Simulation summary

Pt7Si [Fm-3m] by DFT (PBEsol) -> energy of formation -0.2 eV per atom
ScTeSe [Cmcm] by DFT (LDA) (remark: doubtful: it includes the strain energy of another functional's geometry) -> energy of formation -1.2 eV per atom